Calculated properties

Compound & Space group & Functional & Result \\
\hline
Ba4CaCu2Fe4F28 & #5 & r²SCAN+U & magnetisation 0.43 T \\
PaVCl6 & #12 & r²SCAN+U+rVV10 & magnetisation 0.22 T \\
Rb2Pu2O7 & Imma & r²SCAN+U & magnetisation 0.25 T \\
MnFe2 & #63 & r2SCAN & magnetisation 2.78 T; spin polarisation at Fermi level -52 % \\